Simulation summary

At the r²SCAN level, Pb2BiF11 in Ibam shows a unit cell volume of 879.2 Å³ and a number of atoms in the cell of 56.
According to HSE, IrPdGe2 in Pmn21 has a cell volume (8 atoms) of 124.8 Å³.